Calculated properties

MgAg(100) on BaSi₂O₅(100), coincidence cell 2 by r2SCAN+rVV10 with HSE06 band edges (remark: this method failed a lab check: a barrier's change between two metals on one substrate) → electron Schottky barrier 2.76 eV, hole Schottky barrier 3.92 eV
F1 La1 O3 Se1 (P1̄) by HSE06 → high-frequency dielectric constant 2.68, n 1.64, optical birefringence 0.195, normal-incidence reflectivity from ε∞ 0.058, optical polarizability 9.89 Å³ per formula unit
F11 In3 Mn3 (P1) by r2SCAN+U → enthalpy of formation -2.6 eV per atom
Mg4 Pd3 Zn1 (P4/mmm) by r2SCAN → 4d-projected electron count per Pd site in the occupied bands 9.7, palladium 4d band centre (filled states only, Fermi level at zero) -3.24 eV, 3d-projected electron count per Zn site in the occupied bands 10, zinc 3d band centre (filled states only, Fermi level at zero) -7.61 eV